* Co₂GaZr₂ (C2/c): r2SCAN net magnetization 0.0 μB per atom